First-principles data

formula, symmetry, system, theory, mean distance to the nearest neighbour [Å], mean distance from the Ca site to its 6 nearest neighbours [Å]
ordered Ba₀.₂₅Ca₀.₇₅Te, #221, on the lattice of BaSr3Te4, r²SCAN, 3.405, 3.405